Calculated properties

formula	space group	functional	result
nickel rhenium oxide (NiRe₂O₈)	P3̄m1	rVV10	hole mass (harmonic mean over directions) 3.402 m_e; largest spin moment on one atom 1.622 μB
Ru-Al compound Ru₂Al₃	I4/mmm	DFT-PBEsol	volume 13 Å³ per atom